crystal & space group & theory & result \\
\hline
Cu3PSe4(010) (Pmn21) grown on SnS(100) (Pnma) & - & r2SCAN+rVV10 with HSE06 band edges & valence offset (film less substrate) -0.33 eV \\
Ta4TiV3Fe4 & P2/m & LDA & density of states within about 0.4 eV of the Fermi level 1.181 states/eV per atom \\
Mn6O11F & Cm & r2SCAN+U & site moments (F) 0.03 μB \\
ScAu2Zn & P4/mmm & r2SCAN & states at Fermi level with spin-orbit coupling 0.40 per eV per atom \\
Th2N2Se & P-3m1 & r2SCAN shifted to the HSE06 gap & refractive index at long wavelengths 2.64; electronic permittivity 6.98; refractive index at 589 nm 2.79; birefringence at long wavelengths 0.030; birefringence at 589 nm 0.038; onset of direct absorption at 1 per μm 3.11 eV \\
K4Ni3F10 & I4/mmm & r2SCAN+U & net magnetic moment 0.00 μB/atom \\
BaPt(BO3)2 & R-3 & r2SCAN & electron mass (in the ab plane) 1.9 m_e; electron mass (along c) 3.2 m_e \\
Mg2Pd3O8 & C2/m & r2SCAN & vibrational free energy (50 K) 75 meV/atom; vibrational free energy (100 K) 74 meV/atom; vibrational free energy (200 K) 68 meV/atom; vibrational free energy (298 K) 56 meV/atom; vibrational free energy (600 K) -17 meV/atom; vibrational free energy (1000 K) -168 meV/atom \\